RuTa3 (space group No. 223) by DFT-PBEsol -> lowest optical phonon frequency at Γ (imaginary shown as negative) 99.41 cm⁻¹, average linear thermal expansion coefficient at 300 K 5.543 ppm/°C, mean Gruneisen parameter ⟨γ⟩ (300 K) 1.708, isobaric heat capacity at 300 K 97.92 J/(mol K), third-law entropy at 298.15 K 142.76 J/(mol K)
Cu3Au-type RhMn3 by DFT (r2SCAN) -> formation energy relative to the convex hull 0.0 meV atom⁻¹, cohesive energy E_c 4.11 eV per atom, electronic DOS g(E_F) 0.36 per eV per atom, unenhanced Sommerfeld coefficient γ 3.40 mJ/(mol K²), density 7.91 g/cm^3
Co3Ti2Y (space group No. 123) by PBEsol+DMFT -> electronic specific-heat coefficient γ 19.506 mJ/(mol K²)
CuCoRuTi3 (space group No. 139), biaxially strained by +0.75% in the (001) plane by PBEsol+DMFT -> electronic specific-heat coefficient γ 22.284 mJ/(mol K²)